First-principles data

Crystal	Space group	Method	Result
BaRh4As2	P42/mnm	r2SCAN meta-GGA	energy above hull 115 meV/atom; cohesive energy 4.77 eV/atom; states at Fermi level 0.69 per eV per atom; unenhanced Sommerfeld coefficient 11.41 mJ/(mol K²); density 9.48 g/cm³
Nd2B5 (neodymium boride)	C2/c, No. 15	r2SCAN meta-GGA	energy above hull 0.0 meV/atom; states at Fermi level 0.25 per eV per atom; unenhanced Sommerfeld coefficient 4.20 mJ/(mol K²); density 5.94 g/cm³; net moment without 4f moments 0.20 μB per formula unit
MgNiO3	R-3	r2SCAN+U	vibrational entropy (50 K) 1.5 J/(mol K); vibrational entropy (100 K) 8.5 J/(mol K); vibrational entropy (200 K) 35.5 J/(mol K); vibrational entropy (298 K) 65.0 J/(mol K); vibrational entropy (600 K) 136.0 J/(mol K); vibrational entropy (1000 K) 195.5 J/(mol K)
CoRhP (cobalt rhodium phosphide)	F-43m, No. 216	r2SCAN meta-GGA	energy above hull 54 meV/atom; cohesive energy 5.11 eV/atom; states at Fermi level 0.39 per eV per atom; unenhanced Sommerfeld coefficient 2.76 mJ/(mol K²); density 8.47 g/cm³
Ba3Ag2Au4	C2/m	r2SCAN meta-GGA	energy above hull 1 meV/atom; cohesive energy 3.50 eV/atom; states at Fermi level 0.31 per eV per atom; unenhanced Sommerfeld coefficient 6.57 mJ/(mol K²); density 9.09 g/cm³; formation energy with spin-orbit coupling -0.649 eV/atom
Nb7C2 (niobium carbide)	Pmn21, No. 31	PET-MAD, harmonic, at constant volume, on a structure that the potential relaxed and DFT didn't	harmonic heat capacity at 298 K by a learned potential 192.6 J/(mol K)
CsCo2P2	I4/mmm	PBEsol+DMFT	electronic heat capacity coefficient γ 7.515 mJ/(mol K²)
NiAu3Zn6	P21/m	r2SCAN meta-GGA	energy above hull 38 meV/atom; cohesive energy 2.56 eV/atom; states at Fermi level 0.30 per eV per atom; unenhanced Sommerfeld coefficient 7.0 mJ/(mol K²); density 11.89 g/cm³; formation energy with spin-orbit coupling -0.192 eV/atom
Ta4Nb4W intermetallic	I4/mmm, No. 139	r2SCAN meta-GGA	energy above hull 3 meV/atom; cohesive energy 7.31 eV/atom; states at Fermi level 1.13 per eV per atom; unenhanced Sommerfeld coefficient 24.03 mJ/(mol K²); density 13.3 g/cm³; formation energy with spin-orbit coupling -0.028 eV/atom
V3Te4Se2	C2/m, No. 12	r2SCAN+rVV10	energy above hull 95 meV/atom; cohesive energy 3.95 eV/atom; states at Fermi level 0.35 per eV per atom; unenhanced Sommerfeld coefficient 7.38 mJ/(mol K²); density 6.20 g/cm³; formation energy with spin-orbit coupling -0.588 eV/atom
SmCoAsO	P4/nmm, No. 129	r2SCAN meta-GGA	energy above hull 0.0 meV/atom; states at Fermi level 0.23 per eV per atom; unenhanced Sommerfeld coefficient 2.20 mJ/(mol K²); density 7.78 g/cm³; net moment without 4f moments 0.57 μB per formula unit
CaMgMo2N4 (calcium magnesium molybdenum nitride)	P-3m1, No. 164	r2SCAN, harmonic	ratio of the lowest phonon gap's upper edge to its lower (1 if there is no gap) by r2SCAN 1.12; zero-point energy by r2SCAN 80.6 meV per atom; vibrational entropy at 298 K by r2SCAN 107.2 J/(mol K)
NiAl3	-	r2SCAN meta-GGA	volume change on forming from the elements -1.68 %; heat of formation -159.48 kJ/mol; energy above competing phases -4.84 kJ/mol; Young's modulus 187.200 GPa; bulk modulus 125.5 GPa; shear modulus 74.8 GPa
Sr2Pt3ZnGa4 intermetallic	P-4m2, No. 115	r2SCAN meta-GGA	energy above hull 13 meV/atom; cohesive energy 4.16 eV/atom; states at Fermi level 0.46 per eV per atom; unenhanced Sommerfeld coefficient 10.8 mJ/(mol K²); density 9.23 g/cm³; formation energy with spin-orbit coupling -0.792 eV/atom
Ba2N (barium nitride)	R-3m, No. 166	r2SCAN+rVV10	vibrational entropy (50 K) 23.4 J/(mol K); vibrational entropy (100 K) 54.9 J/(mol K); vibrational entropy (200 K) 97.8 J/(mol K); vibrational entropy (298 K) 125.7 J/(mol K); vibrational entropy (600 K) 176.7 J/(mol K); vibrational entropy (1000 K) 214.8 J/(mol K)
Ti12RhIn3	P4/mmm	r2SCAN meta-GGA	energy above hull 45 meV/atom; cohesive energy 4.53 eV/atom; states at Fermi level 0.71 per eV per atom; unenhanced Sommerfeld coefficient 26.9 mJ/(mol K²); density 5.91 g/cm³
Co3PtCu4 intermetallic	P2/m, No. 10	PBEsol+DMFT	electronic heat capacity coefficient γ 162.72 mJ/(mol K²)
Ti2VSSe5	P3m1	PBEsol+DMFT	electronic heat capacity coefficient γ 25.911 mJ/(mol K²)
Sr2SeS	R-3m	r2SCAN+rVV10	vibrational entropy (50 K) 15.6 J/(mol K); vibrational entropy (100 K) 52.8 J/(mol K); vibrational entropy (200 K) 110.0 J/(mol K); vibrational entropy (298 K) 147.2 J/(mol K); vibrational entropy (600 K) 215.2 J/(mol K); vibrational entropy (1000 K) 266.0 J/(mol K)
defect chalcopyrite ZnAl2Te4	-	DFT (PBEsol)	lowest optical phonon at the zone centre (negative if imaginary) 60.60 cm⁻¹; mean linear thermal expansion coefficient at 300 K 8.166 10⁻⁶/K; mean Grüneisen parameter at 300 K 0.648; heat capacity at constant pressure at 300 K 164.71 J/(mol K); entropy at 298.15 K 272.37 J/(mol K)
SrCu2In3	P6/mmm	r2SCAN meta-GGA	energy above hull 95 meV/atom; cohesive energy 3.05 eV/atom; states at Fermi level 0.30 per eV per atom; unenhanced Sommerfeld coefficient 4.20 mJ/(mol K²); density 7.04 g/cm³
Au3SnSb (gold tin antimonide)	P21/m, No. 11	r2SCAN+rVV10	energy above hull 83 meV/atom; cohesive energy 3.53 eV/atom; states at Fermi level 0.28 per eV per atom; unenhanced Sommerfeld coefficient 3.35 mJ/(mol K²); density 11.56 g/cm³; formation energy with spin-orbit coupling 0.016 eV/atom
TiFe14Ga intermetallic	Cmmm, No. 65	r2SCAN meta-GGA	energy above hull 11 meV/atom; cohesive energy 4.62 eV/atom; states at Fermi level 0.55 per eV per atom; unenhanced Sommerfeld coefficient 20.6 mJ/(mol K²); density 7.76 g/cm³
Au2Se (gold selenide)	P4/nmm, No. 129	r2SCAN+rVV10	isochoric heat capacity (50 K) 41.4 J/(mol K); isochoric heat capacity (100 K) 60.3 J/(mol K); isochoric heat capacity (200 K) 70.2 J/(mol K); isochoric heat capacity (298 K) 72.6 J/(mol K); isochoric heat capacity (600 K) 74.4 J/(mol K); isochoric heat capacity (1000 K) 74.7 J/(mol K)
Ca2SnBr6	P-31m	r2SCAN+rVV10	vibrational entropy (50 K) 81.0 J/(mol K); vibrational entropy (100 K) 183.6 J/(mol K); vibrational entropy (200 K) 320.4 J/(mol K); vibrational entropy (298 K) 405.9 J/(mol K); vibrational entropy (600 K) 560.7 J/(mol K); vibrational entropy (1000 K) 675.0 J/(mol K)
MgZn2-type DyMg2	-	r2SCAN, quasi-harmonic to first order, at constant pressure, with the electrons' part, if any	heat capacity at constant pressure at 300 K by r2SCAN 74.1 J/(mol K)
Co2Ir intermetallic	Pnma, No. 62	r2SCAN meta-GGA	energy above hull 47 meV/atom; cohesive energy 5.48 eV/atom; states at Fermi level 0.88 per eV per atom; unenhanced Sommerfeld coefficient 6.21 mJ/(mol K²); density 13.93 g/cm³; formation energy with spin-orbit coupling 0.044 eV/atom
La6Sn2Ge (lanthanum tin germanide)	Amm2, No. 38	r2SCAN meta-GGA	energy above hull 44 meV/atom; cohesive energy 4.51 eV/atom; states at Fermi level 0.71 per eV per atom; unenhanced Sommerfeld coefficient 14.94 mJ/(mol K²); density 6.51 g/cm³; formation energy with spin-orbit coupling -0.732 eV/atom
LaZrTaIr2 intermetallic	I-4m2, No. 119	r2SCAN meta-GGA	energy above hull 7 meV/atom; cohesive energy 7.14 eV/atom; states at Fermi level 0.55 per eV per atom; unenhanced Sommerfeld coefficient 6.45 mJ/(mol K²); density 12.05 g/cm³; formation energy with spin-orbit coupling -0.779 eV/atom
KNb3O8 (potassium niobium oxide)	Cmcm, No. 63	r2SCAN meta-GGA	isochoric heat capacity (50 K) 41 J/(mol K); isochoric heat capacity (100 K) 106 J/(mol K); isochoric heat capacity (200 K) 187 J/(mol K); isochoric heat capacity (298 K) 228 J/(mol K); isochoric heat capacity (600 K) 275 J/(mol K); isochoric heat capacity (1000 K) 290 J/(mol K)
CsYCu2Sb2	P-3m1	r2SCAN+rVV10	energy above hull 16 meV/atom; cohesive energy 3.82 eV/atom; states at Fermi level 0.15 per eV per atom; unenhanced Sommerfeld coefficient 2.16 mJ/(mol K²); density 5.98 g/cm³; formation energy with spin-orbit coupling -0.659 eV/atom
VRuCoGa intermetallic	P4mm, No. 99	PBEsol+DMFT	electronic heat capacity coefficient γ 16.236 mJ/(mol K²)